Calculated properties

Crystal & Symmetry & Theory & Result \\
\hline
Li2CaGeSe4 & I-42m & r2SCAN meta-GGA & selenium electric field gradient (V_zz) 32.6 ×10²¹ V/m²; EFG asymmetry (Se) 0.24 \\
Ag₂PtCa₈ & C2/m, No. 12 & r2SCAN meta-GGA & silver electric field gradient (V_zz) -1.11 ×10²¹ V/m² \\
SnGa₂Sc₈ & C2/m, No. 12 & r2SCAN meta-GGA & gallium electric field gradient (V_zz) 3.97 ×10²¹ V/m²; EFG asymmetry (Ga) 0.86; magnitude of the Ga quadrupole coupling constant 16.4 MHz; highest-frequency Ga NQR line 9.17 MHz; tin electric field gradient (V_zz) -3.20 ×10²¹ V/m²; EFG asymmetry (Sn) 0.40 \\
Au₂PdCa & P4/mmm, No. 123 & r2SCAN meta-GGA & calcium electric field gradient (V_zz) 0.13 ×10²¹ V/m²; EFG asymmetry (Ca) 0.00; magnitude of the Ca quadrupole coupling constant 0.127 MHz; highest-frequency Ca NQR line 0.027 MHz; palladium electric field gradient (V_zz) -5.48 ×10²¹ V/m²; EFG asymmetry (Pd) 0.00 \\
LuRb₆S₄ & P6₃mc, No. 186 & r²SCAN+rVV10 & lutetium electric field gradient (V_zz) -1.08 ×10²¹ V/m²; EFG asymmetry (Lu) 0.00; magnitude of the Lu quadrupole coupling constant 91.0 MHz; highest-frequency Lu NQR line 19.5 MHz \\
GaZnZr₂ & P4/mmm, No. 123 & r2SCAN meta-GGA & zirconium electric field gradient (V_zz) 3.38 ×10²¹ V/m²; EFG asymmetry (Zr) 0.47; magnitude of the Zr quadrupole coupling constant 14.4 MHz; highest-frequency Zr NQR line 4.14 MHz; zinc electric field gradient (V_zz) -4.44 ×10²¹ V/m²; EFG asymmetry (Zn) 0.00 \\
RuCo₂WP₄ & P6̄m2, No. 187 & r2SCAN meta-GGA & ruthenium electric field gradient (V_zz) -3.54 ×10²¹ V/m²; EFG asymmetry (Ru) 0.00; magnitude of the Ru quadrupole coupling constant 39.3 MHz; highest-frequency Ru NQR line 11.8 MHz \\
YScCS & R3m & r2SCAN meta-GGA & carbon electric field gradient (V_zz) 0.26 ×10²¹ V/m²; EFG asymmetry (C) 0.00; sulfur electric field gradient (V_zz) 1.10 ×10²¹ V/m²; EFG asymmetry (S) 0.00; magnitude of the S quadrupole coupling constant 1.84 MHz; highest-frequency S NQR line 0.921 MHz \\
Tl2Cu2SnS4 & Ibam & r2SCAN meta-GGA & tin electric field gradient (V_zz) 4.56 ×10²¹ V/m²; EFG asymmetry (Sn) 0.14; sulfur electric field gradient (V_zz) 10.2 ×10²¹ V/m²; EFG asymmetry (S) 0.46; magnitude of the S quadrupole coupling constant 17.2 MHz; highest-frequency S NQR line 8.88 MHz \\
C9H6Cl2N2S & P21/c & r²SCAN+rVV10 & sulfur electric field gradient (V_zz) 17.4 ×10²¹ V/m²; EFG asymmetry (S) 0.75; magnitude of the S quadrupole coupling constant 29.2 MHz; highest-frequency S NQR line 15.9 MHz \\
TiCs₃Br₇ & P4/mbm, No. 127 & r²SCAN+rVV10 & titanium electric field gradient (V_zz) -0.67 ×10²¹ V/m²; EFG asymmetry (Ti) 0.48; magnitude of the Ti quadrupole coupling constant 3.97 MHz; highest-frequency Ti NQR line 0.831 MHz \\
Sn₂KI₅ & I4/mcm, No. 140 & r²SCAN+rVV10 & potassium electric field gradient (V_zz) 0.33 ×10²¹ V/m²; EFG asymmetry (K) 0.00; magnitude of the K quadrupole coupling constant 0.481 MHz; highest-frequency K NQR line 0.241 MHz; tin electric field gradient (V_zz) 11.1 ×10²¹ V/m²; EFG asymmetry (Sn) 0.54 \\